{"formula": "ScAlCO", "sg": "P63mc", "xc": "r2SCAN+D4", "net magnetization [μ_B/atom]": 0.00}
{"formula": "LuAl2", "sg": "P6/mmm", "xc": "r2SCAN+rVV10", "net magnetization [μ_B/atom]": 0.00}
{"formula": "Fe3V3AsTe3", "sg": "R3m", "xc": "DFT (r2SCAN)", "net magnetization [μ_B/atom]": 0.00}
{"formula": "Tl2CdTe2", "sg": "Cmc21", "xc": "r2SCAN+rVV10", "net magnetization [μ_B/atom]": 0.00}
{"formula": "K2Os3O8", "sg": "C2/m", "xc": "DFT (r2SCAN)", "net magnetization [μ_B/atom]": 0.00}
{"formula": "CaPd2Al3", "sg": "P6/mmm", "xc": "DFT (r2SCAN)", "net magnetization [μ_B/atom]": 0.00}
{"formula": "CaBi", "sg": "P4/mmm", "xc": "DFT (r2SCAN)", "net magnetization [μ_B/atom]": 0.00}
{"formula": "Pt4Sn3Sb2Se3", "sg": "R3", "xc": "DFT (r2SCAN)", "net magnetization [μ_B/atom]": 0.00}
{"formula": "FeOCl-type TiNBr", "xc": "r2SCAN+D4", "net magnetization [μ_B/atom]": 0.00}
{"formula": "LaErAl4", "sg": "P-3m1", "xc": "DFT (r2SCAN)", "remark": "4f moments left out", "net magnetization [μ_B/atom]": 0.00}
{"formula": "CsBF4", "sg": "P63mc", "xc": "hybrid DFT (HSE06)", "net magnetization [μ_B/atom]": 0.00}
{"formula": "AlHfF7", "sg": "P21", "xc": "DFT (r2SCAN)", "net magnetization [μ_B/atom]": 0.00}
{"formula": "YF3", "sg": "R-3c", "xc": "DFT (r2SCAN)", "net magnetization [μ_B/atom]": 0.00}
{"formula": "ScW2Re3B4", "sg": "Pmmm", "xc": "DFT (r2SCAN)", "net magnetization [μ_B/atom]": 0.00}
{"formula": "vacancy-ordered double perovskite Cs2PtI6", "xc": "r2SCAN+rVV10", "net magnetization [μ_B/atom]": 0.00}
{"formula": "Cs2PdI4", "sg": "P4/mmm", "xc": "r2SCAN+rVV10", "net magnetization [μ_B/atom]": 0.00}
{"formula": "Na3PO3S", "sg": "R3c", "xc": "DFT (r2SCAN)", "net magnetization [μ_B/atom]": 0.00}
{"formula": "Ti3Rh9Pt6H2", "sg": "C222", "xc": "DFT (r2SCAN)", "net magnetization [μ_B/atom]": 0.00}
{"formula": "Re6OsB3", "sg": "P63mc", "xc": "DFT (r2SCAN)", "net magnetization [μ_B/atom]": 0.00}
{"formula": "CoPdB", "sg": "Ima2", "xc": "DFT-PBEsol", "net magnetization [μ_B/atom]": 0.24}
{"formula": "Ti4NiCu", "sg": "P4/mmm", "xc": "DFT (r2SCAN)", "net magnetization [μ_B/atom]": 0.00}
{"formula": "UTc2Sb", "sg": "Fm-3m", "xc": "DFT-PBE", "net magnetization [μ_B/atom]": 0.30}
{"formula": "CuCo2Se2", "sg": "I4/mmm", "xc": "DFT (r2SCAN)", "remark": "the magnetic order is undecided", "net magnetization [μ_B/atom]": 0.00}
{"formula": "Hg2MoO5", "sg": "P-1", "xc": "DFT (r2SCAN)", "net magnetization [μ_B/atom]": 0.00}